{"compound": "InAl2F9", "space_group": "P-3c1", "system": "temperature: 300, grain: 20, mass of: In, mass: 27.0", "method": "Boltzmann equation in r2SCAN, with In's mass set to 27", "mean phonon thermal conductivity κ_ph for 20 nm grains at 300 K from the Boltzmann transport equation with r2SCAN force constants and an altered mass for one atomic species [W/(m·K)]": 3.88}